Calculated properties

Compound, Space group, Functional, Average vibrational frequency of the gadolinium atoms [cm-1], Average vibrational frequency of the yttrium atoms [cm-1], Average vibrational frequency of the oxygen atoms [cm-1]
gadolinium yttrium oxide GdY₁₅O₂₄, C2, r²SCAN, 147, 199, 400